Calculated properties

Calculations on Bi₂Au₉Ca (P6₃/mmc) with r²SCAN yield an Im ε_inter at ħω = 3 eV of 15 and an Im ε_inter at ħω = 5 eV of 5.5.